## lithium indium aluminum selenide Li<sub>3</sub>InAl<sub>2</sub>Se<sub>6</sub> (I-4)
r2SCAN meta-GGA results
conventional cell volume: 1162 Å³
number of formula units Z: 4
volume per atom: 24.21 Å³

## Sr2CoWO6 (I4/m)
DFT (PBEsol) results
cell volume (Z = 2): 242.3 Å³
volume per atom: 12.11 Å³